Simulation summary

Fm3̄m LaMg₃ (110)/R3c BiAlO₃ (112̄0) stack by r2SCAN+rVV10 -> shortest distance across 2.04 Å